At the SCAN+rVV10 level, trigonal Ga$_5$InSb$_6$ in P31m, trigonal shows a cell volume (Z = 1) of 352.7 Å³.
According to r2SCAN+rVV10, monoclinic ErPm$_2$Rb$_3$S$_6$ in C2/m, monoclinic has a volume of the conventional unit cell of 667.9 Å³ and a number of formula units Z of 2.
At the MACE-MPA-0 (machine-learned potential) level, tetragonal AuIn$_4$ in I4$_1$/a, tetragonal shows a volume of the unit cell (20 atoms) of 511.5 Å³.
At the PET-MAD-S 1.6 (machine-learned potential) level, monoclinic Al$_3$InZn in Cm, monoclinic shows a unit cell volume of 190.7 Å³ and a number of atoms in the cell of 10.
According to r2SCAN+U, LiO$_6$Si$_2$Ti clinopyroxene in C2/c, monoclinic has a unit cell volume (Z = 4) of 428.4 Å³.
According to rev-vdW-DF2, triclinic Bi$_2$Sb$_2$C$_3$H$_6$Te$_5$Cl$_2$ in P$\bar{1}$, triclinic has a unit cell volume of 890.4 Å³ and a number of atoms in the cell of 40.
According to r2SCAN, monoclinic In$_2$N$_4$SnZn in Pm, monoclinic has a unit cell volume of 117.1 Å³ and a number of atoms in the cell of 8.
At the PET-MAD-S 1.6 (machine-learned potential) level, tetragonal GaGe$_2$V$_5$ in I4/mcm, tetragonal shows a cell volume V of 438.4 Å³ and a number of atoms in the cell of 32.
At the r2SCAN+rVV10 level, Sc3In2YN6 in P-3m1 shows a cell volume V of 146.9 Å³, a number of atoms in the cell of 12 and a volume per atom of 12.24 Å³.
At the TPSSh level, triclinic CdInLiSeTe$_2$ in P1, triclinic shows a cell volume (Z = 1) of 189.6 Å³.
According to MACE-MPA-0 (machine-learned potential), ScTaO4 in Pbcn has a cell volume of 283.4 Å³ and a number of formula units Z of 4.
According to r2SCAN, trigonal GaIn$_4$N$_8$Sc$_3$ in P3m1, trigonal has a volume of the conventional unit cell of 234.8 Å³ and a number of atoms in the cell of 16.